Computed values

We ran r2SCAN on the (110) surface of Mg3Cr2F12 (space group P-421m) and found that its ΔE$_{ads}$(CO) with the XC functional of this run is -1.19 eV and its bond length of adsorbed CO is 1.118 angstrom.